Simulation summary

Y<sub>3</sub>Au<sub>7</sub>Ge<sub>4</sub> [C2/m, No. 12] was studied in DFT-r2SCAN, where its ρλ along the worst axis equals 35.3 ×10⁻¹⁶ Ω m².